Computed values

- Mn2Pd3 (space group I4/mmm): BLYP (remark: not the ground state) total magnetic moment 8.96 μB/formula unit
- NiRhAs (space group P4/nmm): r2SCAN meta-GGA total magnetic moment per formula unit 0.00 μB
- Cr2OSBr2 (space group Pmm2): rev-vdW-DF2 (remark: another spin order may be lower) total spin moment 6.0 μB/formula unit
- ReAs4 (space group P-1): r2SCAN meta-GGA net magnetisation 0.00 μB per formula unit
- Ir8SbAs23 (space group Pm): r2SCAN meta-GGA magnetic moment per formula unit 0.00 μB
- VSbO5 (space group C2/c): r2SCAN+U total magnetic moment 0.00 μB/formula unit
- NiPt (space group P2/m): r2SCAN meta-GGA (remark: the magnetic order is undecided) total magnetic moment 1.25 μB per formula unit
- CaIn2Se4 (space group R-3m): HSE06 hybrid DFT net magnetic moment 0.00 μB per formula unit
- VRuTaO6 (space group P4_2nm): HSE06 hybrid DFT (remark: another spin order may be lower) magnetic moment 2.00 μB/formula unit
- Ni2Mo3Cl14 (space group P1): r2SCAN+U+rVV10 net magnetic moment 2.00 μB per formula unit
- VTeSe (space group P3m1): PBE+D3(BJ) magnetic moment 0.79 μB per formula unit
- B2 CoFe (space group Pm-3m): GGA-PBEsol total magnetic moment 4.54 μB/formula unit
- Y6FeSn2 (space group P-62m): r2SCAN meta-GGA magnetic moment per formula unit 1.11 μB
- Ba2SrCr2O6 (space group I4/mmm): PBE+U (remark: other calculations of this phase find no net moment) magnetic moment 6.00 μB/formula unit
- Ba3NF3 (space group Pm-3m): HSE06 hybrid DFT magnetic moment per formula unit 0.00 μB
- LaAlSi (space group I4_1md): r2SCAN meta-GGA total spin moment per formula unit 0.00 μB
- BaTi3Ga5 (space group P2_1/m): r2SCAN meta-GGA (remark: the magnetic order is undecided) total magnetic moment 0.42 μB per formula unit
- Mn2O(AsO4) (space group C2/c): r2SCAN+U (remark: the magnetic order is undecided) magnetic moment per formula unit 0.00 μB
- MnO (space group I-4m2): r2SCAN meta-GGA total magnetic moment 0.00 μB/formula unit
- LiMnF4 (space group P2_1/c): LDA+U (remark: other calculations of this phase find no net moment) net magnetic moment 4.00 μB per formula unit
- UTi2 (space group R3m): r2SCAN+D4 net magnetic moment 0.00 μB/formula unit
- Mn2Fe3Co3 (space group R-3m): vdW-DF2 (remark: another spin order may be lower) total magnetic moment 3.11 μB/formula unit
- Fe3IrPtNi (space group P4mm): r2SCAN meta-GGA (remark: not the ground state) total magnetic moment 11.36 μB per formula unit
- tolbachite (CuCl2) (space group C2/m): r2SCAN+rVV10 (remark: in its own antiferromagnetic order) total magnetic moment 0.00 μB/formula unit
- NiTiN2 (space group R-3m): r2SCAN meta-GGA magnetic moment 0.00 μB/formula unit
- Mg2MnHf3Ir6 (space group Immm): r2SCAN meta-GGA (remark: another spin order may be lower) magnetic moment 4.97 μB per formula unit
- GdO(NO3) (space group Aem2): r2SCAN meta-GGA net magnetic moment 0.00 μB per formula unit
- hexagonal CdTe (space group P6_3mc): HSE06+D3 magnetic moment per formula unit 0.00 μB
- epsilon-TiH2: r2SCAN meta-GGA net moment 0.00 μB/formula unit
- Ni3TiTe4 (space group P-43m): r2SCAN meta-GGA net magnetisation 0.00 μB per formula unit
- Ag8In7TcTe8Se8 (space group C2): HSEsol net moment 0.00 μB/formula unit
- Hf6PdAu (space group Pm-3): r2SCAN meta-GGA magnetic moment 0.00 μB per formula unit